Computed values

NaVSe2 (space group #166) | r2SCAN | electric field gradient V_zz at Na: -0.31 ×10²¹ V/m² | η of the EFG at Na: 0.48 | magnitude of C_Q(Na): 0.773 MHz | maximum sodium nuclear quadrupole resonance (NQR) frequency: 0.401 MHz | electric field gradient V_zz at V: -6.16 ×10²¹ V/m² | η of the EFG at V: 0.28
Tl4SiS4 (space group Cc) | r2SCAN+rVV10 | electric field gradient V_zz at Si: -0.29 ×10²¹ V/m² | η of the EFG at Si: 0.96
Ca2Au9Ga3 (space group #21) | r2SCAN | electric field gradient V_zz at Ca: 0.32 ×10²¹ V/m² | η of the EFG at Ca: 0.01 | magnitude of C_Q(Ca): 0.318 MHz | maximum calcium nuclear quadrupole resonance (NQR) frequency: 0.068 MHz
Ba8RhPt3 (space group #166) | r2SCAN+rVV10 | electric field gradient V_zz at Rh: -1.18 ×10²¹ V/m² | η of the EFG at Rh: 0.00
TlBiGeS3 (space group #11) | r2SCAN+rVV10 | electric field gradient V_zz at Tl: -12.2 ×10²¹ V/m² | η of the EFG at Tl: 0.84 | electric field gradient V_zz at Bi: -5.42 ×10²¹ V/m² | η of the EFG at Bi: 0.99 | magnitude of C_Q(Bi): 55.3 MHz | maximum bismuth nuclear quadrupole resonance (NQR) frequency: 8.44 MHz
CaMn4Se8 (space group #166) | r2SCAN | electric field gradient V_zz at Ca: -2.37 ×10²¹ V/m² | η of the EFG at Ca: 0.00 | magnitude of C_Q(Ca): 2.33 MHz | maximum calcium nuclear quadrupole resonance (NQR) frequency: 0.500 MHz
KSnI2Br (space group #11) | r2SCAN+rVV10 | electric field gradient V_zz at K: -0.75 ×10²¹ V/m² | η of the EFG at K: 0.09 | magnitude of C_Q(K): 1.09 MHz | maximum potassium nuclear quadrupole resonance (NQR) frequency: 0.546 MHz | electric field gradient V_zz at Sn: -6.57 ×10²¹ V/m² | η of the EFG at Sn: 0.06
TiNb3N4 (space group #221) | r2SCAN | electric field gradient V_zz at Ti: 0.00 ×10²¹ V/m² | electric field gradient V_zz at Nb: 0.76 ×10²¹ V/m² | η of the EFG at Nb: 0.00 | magnitude of C_Q(Nb): 5.85 MHz | maximum niobium nuclear quadrupole resonance (NQR) frequency: 0.974 MHz
Ba12Pt5P (space group #12) | r2SCAN+rVV10 | electric field gradient V_zz at P: 0.61 ×10²¹ V/m² | η of the EFG at P: 0.12
Y2Co2Ge3 (space group #63) | r2SCAN | electric field gradient V_zz at Co: -5.11 ×10²¹ V/m² | η of the EFG at Co: 0.94 | magnitude of C_Q(Co): 51.9 MHz | maximum cobalt nuclear quadrupole resonance (NQR) frequency: 10.1 MHz
Pb2NpS4 (space group Pbam) | r2SCAN+rVV10 | electric field gradient V_zz at Pb: 9.44 ×10²¹ V/m² | η of the EFG at Pb: 0.61
Pd4AuSn (space group #12) | r2SCAN | electric field gradient V_zz at Sn: 7.81 ×10²¹ V/m² | η of the EFG at Sn: 0.34